Simulation summary

1. BaCrSb2 in I4/mmm: PET-OMat-S (machine-learned potential) unit cell volume 499.1 Å³, number of atoms in the cell 16, volume per atom 31.19 Å³
2. Zn2SnSe4 in I-42m: M06-SX unit cell volume (14 atoms) 356.9 Å³